First-principles data

We ran r2SCAN+SOC on electrons in the conduction band of hexagonal Y₃Rh₉Sn₃Si₂ in P6̄2m (remark: The undoped crystal's own electrons and holes change the coefficient by 10 μV/K or more up to 10²¹ per cm³ at 300 K, up to 10²¹ at 600 K and up to 10²¹ at 900 K, and the second set's often at heavier doping and lower temperature too. Those values hang on the overlap, and on giving electrons and holes the same relaxation time. HSE06 gives these bands no gap) and found that its Seebeck coefficient at 600 K and a carrier concentration of 1e+18 cm⁻³ is -11 uV/K, its Seebeck coefficient at 600 K and a carrier concentration of 1e+19 cm⁻³ is -11 uV/K, its Seebeck coefficient at 600 K and a carrier concentration of 1e+20 cm⁻³ is -13 uV/K and its Seebeck coefficient at 600 K and a carrier concentration of 1e+21 cm⁻³ is -25 uV/K.
We ran HSE06+SOC on holes in tetragonal Ag₂BeSiTe₄ in I4̄ and found that its Seebeck coefficient at 600 K and a carrier concentration of 1e+18 cm⁻³ is 515 uV/K, its Seebeck coefficient at 600 K and a carrier concentration of 1e+19 cm⁻³ is 324 uV/K, its Seebeck coefficient at 600 K and a carrier concentration of 1e+20 cm⁻³ is 171 uV/K and its Seebeck coefficient at 600 K and a carrier concentration of 1e+21 cm⁻³ is 71 uV/K.
We ran HSE06+SOC on holes in monoclinic Y₂Se₃ in C2/m and found that its Seebeck coefficient at 600 K and a carrier concentration of 1e+18 cm⁻³ is 569 uV/K, its Seebeck coefficient at 600 K and a carrier concentration of 1e+19 cm⁻³ is 372 uV/K, its Seebeck coefficient at 600 K and a carrier concentration of 1e+20 cm⁻³ is 190 uV/K and its Seebeck coefficient at 600 K and a carrier concentration of 1e+21 cm⁻³ is 66 uV/K.
When holes in rhombohedral Rb₂Pb(SeO₄)₂ in R3̄m is calculated with r2SCAN+SOC, the Seebeck coefficient at 600 K and a carrier concentration of 1e+18 cm⁻³ is 771 uV/K, the Seebeck coefficient at 600 K and a carrier concentration of 1e+19 cm⁻³ is 572 uV/K, the Seebeck coefficient at 600 K and a carrier concentration of 1e+20 cm⁻³ is 374 uV/K and the Seebeck coefficient at 600 K and a carrier concentration of 1e+21 cm⁻³ is 172 uV/K.
We ran HSE06+SOC on electrons in Ag2CdGeTeSe3 in Cm and found that its Seebeck coefficient at 600 K and a carrier concentration of 1e+18 cm⁻³ is -295 uV/K, its Seebeck coefficient at 600 K and a carrier concentration of 1e+19 cm⁻³ is -129 uV/K and its Seebeck coefficient at 600 K and a carrier concentration of 1e+20 cm⁻³ is -53 uV/K.
We ran HSE06+SOC on holes in tetragonal AlZrSbO₆ in P4₂nm and found that its Seebeck coefficient at 600 K and a carrier concentration of 1e+18 cm⁻³ is 650 uV/K, its Seebeck coefficient at 600 K and a carrier concentration of 1e+19 cm⁻³ is 452 uV/K, its Seebeck coefficient at 600 K and a carrier concentration of 1e+20 cm⁻³ is 258 uV/K and its Seebeck coefficient at 600 K and a carrier concentration of 1e+21 cm⁻³ is 94 uV/K.
We ran r2SCAN+SOC on holes in orthorhombic BaP₁₀ in Cmc2₁ and found that its Seebeck coefficient at 600 K and a carrier concentration of 1e+18 cm⁻³ is 664 uV/K, its Seebeck coefficient at 600 K and a carrier concentration of 1e+19 cm⁻³ is 466 uV/K, its Seebeck coefficient at 600 K and a carrier concentration of 1e+20 cm⁻³ is 273 uV/K and its Seebeck coefficient at 600 K and a carrier concentration of 1e+21 cm⁻³ is 108 uV/K.
When holes in tetragonal Hg₄BeSe₅ in I4̄ is calculated with HSE06+SOC, the Seebeck coefficient at 600 K and a carrier concentration of 1e+18 cm⁻³ is 541 uV/K, the Seebeck coefficient at 600 K and a carrier concentration of 1e+19 cm⁻³ is 390 uV/K, the Seebeck coefficient at 600 K and a carrier concentration of 1e+20 cm⁻³ is 206 uV/K and the Seebeck coefficient at 600 K and a carrier concentration of 1e+21 cm⁻³ is 83 uV/K.
We ran HSE06+SOC on holes in RbVO2(SeO4)·3H2O in P21 (remark: The holes are so heavy that they may hop rather than move in bands, which the calculation assumes) and found that its Seebeck coefficient at 600 K and a carrier concentration of 1e+18 cm⁻³ is 780 uV/K, its Seebeck coefficient at 600 K and a carrier concentration of 1e+19 cm⁻³ is 581 uV/K, its Seebeck coefficient at 600 K and a carrier concentration of 1e+20 cm⁻³ is 382 uV/K and its Seebeck coefficient at 600 K and a carrier concentration of 1e+21 cm⁻³ is 177 uV/K.
When holes in K2NiF4-type Ca₂SiO₄ in I4/mmm is calculated with r2SCAN+SOC, the Seebeck coefficient at 600 K and a carrier concentration of 1e+18 cm⁻³ is 731 uV/K, the Seebeck coefficient at 600 K and a carrier concentration of 1e+19 cm⁻³ is 533 uV/K, the Seebeck coefficient at 600 K and a carrier concentration of 1e+20 cm⁻³ is 337 uV/K and the Seebeck coefficient at 600 K and a carrier concentration of 1e+21 cm⁻³ is 157 uV/K.
We ran r2SCAN+SOC on electrons in the conduction band of trigonal Li₂ZrF₆ (remark: The electrons are so heavy that they may hop rather than move in bands, which the calculation assumes) and found that its Seebeck coefficient at 600 K and a carrier concentration of 1e+18 cm⁻³ is -894 uV/K, its Seebeck coefficient at 600 K and a carrier concentration of 1e+19 cm⁻³ is -696 uV/K, its Seebeck coefficient at 600 K and a carrier concentration of 1e+20 cm⁻³ is -498 uV/K and its Seebeck coefficient at 600 K and a carrier concentration of 1e+21 cm⁻³ is -300 uV/K.
When holes in tetragonal Ti₃Pt₄Sb₄ in I4̄2m is calculated with HSE06+SOC, the Seebeck coefficient at 600 K and a carrier concentration of 1e+18 cm⁻³ is 727 uV/K, the Seebeck coefficient at 600 K and a carrier concentration of 1e+19 cm⁻³ is 529 uV/K, the Seebeck coefficient at 600 K and a carrier concentration of 1e+20 cm⁻³ is 333 uV/K and the Seebeck coefficient at 600 K and a carrier concentration of 1e+21 cm⁻³ is 154 uV/K.
When holes in rhombohedral GaRhF₆ in R3̄ is calculated with HSE06+SOC (remark: The holes are so heavy that they may hop rather than move in bands, which the calculation assumes), the Seebeck coefficient at 600 K and a carrier concentration of 1e+18 cm⁻³ is 859 uV/K, the Seebeck coefficient at 600 K and a carrier concentration of 1e+19 cm⁻³ is 660 uV/K, the Seebeck coefficient at 600 K and a carrier concentration of 1e+20 cm⁻³ is 462 uV/K and the Seebeck coefficient at 600 K and a carrier concentration of 1e+21 cm⁻³ is 260 uV/K.
We ran HSE06+SOC on holes in tetragonal LuB₂C₂ in P4/mbm and found that its Seebeck coefficient at 600 K and a carrier concentration of 1e+18 cm⁻³ is -8 uV/K, its Seebeck coefficient at 600 K and a carrier concentration of 1e+19 cm⁻³ is -8 uV/K, its Seebeck coefficient at 600 K and a carrier concentration of 1e+20 cm⁻³ is -7 uV/K and its Seebeck coefficient at 600 K and a carrier concentration of 1e+21 cm⁻³ is -7 uV/K.
We ran r2SCAN+SOC on electrons in RbPrS2 in R-3m and found that its Seebeck coefficient at 600 K and a carrier concentration of 1e+18 cm⁻³ is -627 uV/K, its Seebeck coefficient at 600 K and a carrier concentration of 1e+19 cm⁻³ is -429 uV/K, its Seebeck coefficient at 600 K and a carrier concentration of 1e+20 cm⁻³ is -237 uV/K and its Seebeck coefficient at 600 K and a carrier concentration of 1e+21 cm⁻³ is -84 uV/K.
We ran r2SCAN+SOC on electrons in AlPO4 in P6222 and found that its Seebeck coefficient at 600 K and a carrier concentration of 1e+18 cm⁻³ is -503 uV/K, its Seebeck coefficient at 600 K and a carrier concentration of 1e+19 cm⁻³ is -307 uV/K and its Seebeck coefficient at 600 K and a carrier concentration of 1e+20 cm⁻³ is -134 uV/K.
We ran r2SCAN+SOC on electrons in the conduction band of orthorhombic GaSbS₃ in Pnma and found that its Seebeck coefficient at 600 K and a carrier concentration of 1e+18 cm⁻³ is -550 uV/K, its Seebeck coefficient at 600 K and a carrier concentration of 1e+19 cm⁻³ is -353 uV/K, its Seebeck coefficient at 600 K and a carrier concentration of 1e+20 cm⁻³ is -172 uV/K and its Seebeck coefficient at 600 K and a carrier concentration of 1e+21 cm⁻³ is -56 uV/K.
We ran r2SCAN+SOC on electrons in the conduction band of triclinic Ca₂Bi₂O₅ in P1̄ and found that its Seebeck coefficient at 600 K and a carrier concentration of 1e+18 cm⁻³ is -669 uV/K, its Seebeck coefficient at 600 K and a carrier concentration of 1e+19 cm⁻³ is -470 uV/K, its Seebeck coefficient at 600 K and a carrier concentration of 1e+20 cm⁻³ is -270 uV/K and its Seebeck coefficient at 600 K and a carrier concentration of 1e+21 cm⁻³ is -57 uV/K.
When electrons in the conduction band of cubic perovskite KZnF₃ is calculated with r2SCAN+SOC, the Seebeck coefficient at 600 K and a carrier concentration of 1e+18 cm⁻³ is -484 uV/K, the Seebeck coefficient at 600 K and a carrier concentration of 1e+19 cm⁻³ is -289 uV/K and the Seebeck coefficient at 600 K and a carrier concentration of 1e+20 cm⁻³ is -117 uV/K.
When holes in monoclinic CsAg₃Se₂ in C2/m is calculated with r2SCAN+SOC (remark: The undoped crystal's own electrons and holes change the coefficient by 10 μV/K or more up to 10¹⁸ per cm³ at 600 K and up to 10¹⁹ at 900 K, and the second set's often at heavier doping and lower temperature too. Those values, of which some even have their sign reversed, hang on the gap, and on giving electrons and holes the same relaxation time. r2SCAN usually makes a gap too narrow. HSE06 gives these bands a gap of 0.94 eV), the Seebeck coefficient at 600 K and a carrier concentration of 1e+18 cm⁻³ is 346 uV/K, the Seebeck coefficient at 600 K and a carrier concentration of 1e+19 cm⁻³ is 433 uV/K, the Seebeck coefficient at 600 K and a carrier concentration of 1e+20 cm⁻³ is 244 uV/K and the Seebeck coefficient at 600 K and a carrier concentration of 1e+21 cm⁻³ is 93 uV/K.
When holes in InP3O9 in Cc is calculated with HSE06+SOC (remark: The holes are so heavy that they may hop rather than move in bands, which the calculation assumes), the Seebeck coefficient at 600 K and a carrier concentration of 1e+18 cm⁻³ is 794 uV/K, the Seebeck coefficient at 600 K and a carrier concentration of 1e+19 cm⁻³ is 596 uV/K, the Seebeck coefficient at 600 K and a carrier concentration of 1e+20 cm⁻³ is 397 uV/K and the Seebeck coefficient at 600 K and a carrier concentration of 1e+21 cm⁻³ is 202 uV/K.
We ran HSE06+SOC on electrons in the conduction band of monoclinic Ba(ClO₃)₂·H₂O in C2/c and found that its Seebeck coefficient at 600 K and a carrier concentration of 1e+18 cm⁻³ is -764 uV/K, its Seebeck coefficient at 600 K and a carrier concentration of 1e+19 cm⁻³ is -566 uV/K, its Seebeck coefficient at 600 K and a carrier concentration of 1e+20 cm⁻³ is -368 uV/K and its Seebeck coefficient at 600 K and a carrier concentration of 1e+21 cm⁻³ is -173 uV/K.
We ran r2SCAN+SOC on electrons in the conduction band of monoclinic BaRh₂Si₉ in C2/c (remark: The undoped crystal's own electrons and holes change the coefficient by 10 μV/K or more up to 10¹⁹ per cm³ at 300 K, up to 10²⁰ at 600 K and up to 10²⁰ at 900 K, and the second set's often at heavier doping and lower temperature too. Those values, of which some even have their sign reversed, hang on the gap, and on giving electrons and holes the same relaxation time. HSE06 gives these bands a gap of 0.33 eV) and found that its Seebeck coefficient at 600 K and a carrier concentration of 1e+18 cm⁻³ is 90 uV/K, its Seebeck coefficient at 600 K and a carrier concentration of 1e+19 cm⁻³ is 48 uV/K, its Seebeck coefficient at 600 K and a carrier concentration of 1e+20 cm⁻³ is -149 uV/K and its Seebeck coefficient at 600 K and a carrier concentration of 1e+21 cm⁻³ is -47 uV/K.
We ran r2SCAN+SOC on holes in MgHg2Te3 in Cc (remark: The undoped crystal's own electrons and holes change the coefficient by 10 μV/K or more up to 10¹⁸ per cm³ at 600 K and up to 10¹⁹ at 900 K, and the second set's often at heavier doping and lower temperature too. Those values, of which some even have their sign reversed, hang on the gap, and on giving electrons and holes the same relaxation time. r2SCAN usually makes a gap too narrow. HSE06 gives these bands a gap of 0.77 eV) and found that its Seebeck coefficient at 600 K and a carrier concentration of 1e+18 cm⁻³ is 483 uV/K, its Seebeck coefficient at 600 K and a carrier concentration of 1e+19 cm⁻³ is 368 uV/K, its Seebeck coefficient at 600 K and a carrier concentration of 1e+20 cm⁻³ is 184 uV/K and its Seebeck coefficient at 600 K and a carrier concentration of 1e+21 cm⁻³ is 59 uV/K.
We ran r2SCAN+SOC on holes in MgCd3Te4 in I-42m and found that its Seebeck coefficient at 600 K and a carrier concentration of 1e+18 cm⁻³ is 587 uV/K, its Seebeck coefficient at 600 K and a carrier concentration of 1e+19 cm⁻³ is 390 uV/K, its Seebeck coefficient at 600 K and a carrier concentration of 1e+20 cm⁻³ is 202 uV/K and its Seebeck coefficient at 600 K and a carrier concentration of 1e+21 cm⁻³ is 73 uV/K.
When holes in La2SnS5 in Pbam is calculated with r2SCAN+SOC (remark: The undoped crystal's own electrons and holes change the coefficient by 10 μV/K or more up to 10¹⁸ per cm³ at 300 K, up to 10¹⁹ at 600 K and up to 10²⁰ at 900 K, and the second set's often at heavier doping and lower temperature too. Those values, of which some even have their sign reversed, hang on the gap, and on giving electrons and holes the same relaxation time. r2SCAN usually makes a gap too narrow. HSE06 gives these bands a gap of 0.60 eV), the Seebeck coefficient at 600 K and a carrier concentration of 1e+18 cm⁻³ is -62 uV/K, the Seebeck coefficient at 600 K and a carrier concentration of 1e+19 cm⁻³ is 202 uV/K, the Seebeck coefficient at 600 K and a carrier concentration of 1e+20 cm⁻³ is 228 uV/K and the Seebeck coefficient at 600 K and a carrier concentration of 1e+21 cm⁻³ is 87 uV/K.
When holes in 6R-CaGe₂ in R3̄m is calculated with HSE06+SOC, the Seebeck coefficient at 600 K and a carrier concentration of 1e+18 cm⁻³ is -63 uV/K, the Seebeck coefficient at 600 K and a carrier concentration of 1e+19 cm⁻³ is -63 uV/K and the Seebeck coefficient at 600 K and a carrier concentration of 1e+20 cm⁻³ is -53 uV/K.
We ran HSE06+SOC on electrons in K2Pb2Ge2O7 in P-3 and found that its Seebeck coefficient at 600 K and a carrier concentration of 1e+18 cm⁻³ is -587 uV/K, its Seebeck coefficient at 600 K and a carrier concentration of 1e+19 cm⁻³ is -390 uV/K, its Seebeck coefficient at 600 K and a carrier concentration of 1e+20 cm⁻³ is -203 uV/K and its Seebeck coefficient at 600 K and a carrier concentration of 1e+21 cm⁻³ is -79 uV/K.
We ran r2SCAN+SOC on electrons in the conduction band of orthorhombic Cu₂O in Imma (remark: The undoped crystal's own electrons and holes change the coefficient by 10 μV/K or more up to 10¹⁸ per cm³ at 300 K, up to 10¹⁹ at 600 K and up to 10¹⁹ at 900 K, and the second set's often at heavier doping and lower temperature too. Those values hang on the overlap, and on giving electrons and holes the same relaxation time. r2SCAN can close a real gap. HSE06 gives these bands a gap of 0.80 eV) and found that its Seebeck coefficient at 600 K and a carrier concentration of 1e+18 cm⁻³ is -64 uV/K, its Seebeck coefficient at 600 K and a carrier concentration of 1e+19 cm⁻³ is -67 uV/K and its Seebeck coefficient at 600 K and a carrier concentration of 1e+20 cm⁻³ is -42 uV/K.
We ran r2SCAN+SOC on holes in monoclinic In₄P₆N₁₂S in Cm (remark: The undoped crystal's own electrons and holes change the coefficient by 10 μV/K or more up to 10¹⁹ per cm³ at 900 K, and the second set's often at heavier doping and lower temperature too. Those values hang on the gap, and on giving electrons and holes the same relaxation time. r2SCAN usually makes a gap too narrow. HSE06 gives these bands a gap of 1.52 eV) and found that its Seebeck coefficient at 600 K and a carrier concentration of 1e+18 cm⁻³ is 702 uV/K, its Seebeck coefficient at 600 K and a carrier concentration of 1e+19 cm⁻³ is 504 uV/K, its Seebeck coefficient at 600 K and a carrier concentration of 1e+20 cm⁻³ is 307 uV/K and its Seebeck coefficient at 600 K and a carrier concentration of 1e+21 cm⁻³ is 114 uV/K.
We ran HSE06+SOC on electrons in the conduction band of rhombohedral Sb₂SeS₂ in R3̄m and found that its Seebeck coefficient at 600 K and a carrier concentration of 1e+18 cm⁻³ is -458 uV/K, its Seebeck coefficient at 600 K and a carrier concentration of 1e+19 cm⁻³ is -265 uV/K and its Seebeck coefficient at 600 K and a carrier concentration of 1e+20 cm⁻³ is -95 uV/K.